Computed values

With r²SCAN, we obtain for MnFe₂Ni₂Ir₇ (Cmm2) a magnetization M of 0.80 μ_B/atom.